DFT results

| Formula | Space group | Functional | Anisotropic Eliashberg Tc (r2SCAN, with any spin-orbit correction) [K] |
|---|---|---|---|
| tetragonal Y₂MgPd₂ | No. 127 | anisotropic Eliashberg theory in r2SCAN | 0.7 |
| Ti2BC | Cmcm | anisotropic Eliashberg theory in r2SCAN | 0.3 |